First-principles data

Rb2CuVSe4 (space group Fddd, orthorhombic) | r2SCAN+rVV10 | calculated least direct gap 1.45 eV
TlCdCl3 (space group Pnma, orthorhombic) | r2SCAN+rVV10 and r2SCAN | strongest infrared line 170 cm-1 | strongest infrared line's intensity 129 km/mol | total infrared intensity 758 km/mol | highest polar longitudinal frequency 244 cm-1
HfS2 (space group P21/m, monoclinic), positive charge carriers (holes) | r2SCAN + spin-orbit coupling | Seebeck coefficient at 600 K (doping 1e+18 per cm³) 655 μV/K | Seebeck coefficient at 600 K (doping 1e+19 per cm³) 458 μV/K | Seebeck coefficient at 600 K (doping 1e+20 per cm³) 271 μV/K | Seebeck coefficient at 600 K (doping 1e+21 per cm³) 130 μV/K
Hf2RuPd (space group P4/mmm) | PET-OMat-S (machine-learned potential) | bulk modulus 165 GPa
W2CrIr9 (space group P4/mmm, tetragonal) | DFT-r2SCAN | electrons per atom (filled shells, W 5d) 4.8 | band centre from the Fermi level (filled shells, W 5d) -4.15 eV | electrons per atom (filled shells, Cr 3d) 4.9 | band centre from the Fermi level (filled shells, Cr 3d) -2.25 eV | electrons per atom (filled shells, Ir 5d) 7.9 | band centre from the Fermi level (filled shells, Ir 5d) -3.86 eV
TiGe2O6 (space group C2/c), interstitial Ti | r2SCAN with HSE06 band edges (remark: further charges may be stable) | emission width at 300 K (electron capture at charge +4) 0.60 eV
ordered Ti0.5Hf0.5C (space group R-3m, rhombohedral) | r2SCAN-L | density of states within about 0.2 eV of the Fermi level 0.137 states/eV per atom | Drude plasma energy (mean over directions) 3.630 eV | Drude plasma energy (in the basal plane) 3.588 eV | Drude plasma energy (along c) 3.711 eV | resistivity times mean free path, ρλ (mean over directions) 25.34 10⁻¹⁶ Ω m² | resistivity times mean free path, ρλ (in the basal plane) 26.12 10⁻¹⁶ Ω m²
CuPd(110)/Ni2B(101) | r2SCAN+rVV10 | work of separation 3.85 J/m² | work of adhesion (at most twice the metal's surface energy) 3.85 J/m² | contact angle 14 degrees | spacing 1.83 Å
Ti3Si (space group P63/mmc, hexagonal) | DFT-r2SCAN | volume 15.4 Å³ per atom
La2NiGa10 (space group I4/mmm, tetragonal), (001) slab, top layer a half layer of La, then Ga | DFT-r2SCAN | mean surface energy 1.12 J/m² | mean tensile surface stress averaged over directions 2.2 N/m
HgCd4O5 (space group C2/m) | DFT-r2SCAN | elastic constant (C44) 41.9 GPa | elastic constant (C55) 39.5 GPa | elastic constant (C66) 29.3 GPa | elastic constant (C15) 2.9 GPa | elastic constant (C25) 4.0 GPa | elastic constant (C35) -5.6 GPa
C16H11N3 (space group P-1, triclinic) | r2SCAN+rVV10 | energy of formation 0.08 eV per atom
NdFe4Sb12 (space group Im-3, cubic), (100) slab, top layer NdSb4, then 4 Sb | DFT-r2SCAN | work function 4.32 eV
h-BN (space group P63/mmc, hexagonal), Ge_B center | r2SCAN+rVV10 with HSE06 band edges (remark: The perfect crystal gains by a distortion that a defect or a carrier set off in another calculation, so it is probably unstable at 0 K, and these numbers are for the undistorted form) | emission width at 300 K (electron capture at charge +1) 0.69 eV
SiHTe (space group C2/m) | r2SCAN+rVV10 shifted to the HSE06 gap | calculated onset above band gap 0.26 eV | onset of direct absorption at 10 per μm 3.40 eV | direct absorption at 589 nm 0.00 per μm | efficiency of an ideal solar cell 0.5 μm thick by direct absorption 7.3 %
BaPtAuAs2 (space group P4/nmm, tetragonal) | DFT-r2SCAN | nearest neighbours (Pt–As) 2.54 Å | nearest neighbours (Au–As) 2.75 Å | nearest neighbours (Ba–As) 3.42 Å
Ni4B3/β-Ga2O3(100) stack | DFT-r2SCAN | interface energy 2.09 J/m²
KSb(CO3)2 (space group C2/c, monoclinic) | DFT-HSE06 | calculated band gap 5.82 eV
PbFe2O(BO3)2 (space group R32, rhombohedral) | DFT-HSE06 | calculated band gap 4.07 eV
CoF2 (space group Pbcn, orthorhombic) | r2SCAN+U shifted to the HSE06 gap | onset of direct absorption at 1 per μm 5.28 eV | calculated onset above band gap 0.29 eV | onset of direct absorption at 10 per μm 7.29 eV | direct absorption at 589 nm 0.00 per μm | efficiency of an ideal solar cell 0.5 μm thick by direct absorption 0.0 %
Ru2CoAl3 (space group I4/mmm, tetragonal), Fe_Co center, with 25% iron | PBEsol+SOC | net spin moment of the cell 2.643 μB | largest spin moment on one atom 2.106 μB | largest orbital moment on one atom, in size 0.088 μB
AlCr2V3O12 (space group C2/m, monoclinic) | r2SCAN+U (remark: without LO-TO splitting) | top optical phonon 959 cm⁻¹
KCuTiTeSeS (space group P21/m, monoclinic) | DFT-r2SCAN | quadrupole coupling size (S) 3.76 MHz | highest NQR line (S) 1.93 MHz
MoPt2Ge3 (space group Pmc21, orthorhombic), v_Ge^{0} center (next to 2 Ge, 1 Mo and 5 Pt), 24-atom host supercell | DFT-r2SCAN | mean outward shift of the defect site's first shell of neighbours -0.031 Å | largest shift of a host atom 0.097 Å